Compound & Space group & Method & Unit cell volume [Å³] & Number of formula units Z \\
\hline
tetragonal Cd$_{2}$SnSiAs$_{4}$ & I$\bar{4}$2m, No. 121 & DFT-LDA & 403.0 & 2 \\